Simulation summary

Crystal  Space group  Theory  Result
Si3N4  Pnma  r²SCAN  magnetic moment 0.00 μB per formula unit
Nb5Sn  P-3m1  r²SCAN  net moment per formula unit 0.00 μB